GaPd12Y3 (P4/mmm) | r2SCAN | plasma frequency 3.54 eV | rms Fermi velocity 3.52 ×10⁵ m/s | resistivity times mean free path 17.1 ×10⁻¹⁶ Ω m² | lowest plasma frequency 3.02 eV | highest plasma frequency 3.78 eV | resistivity times mean free path along best axis 15.5 ×10⁻¹⁶ Ω m²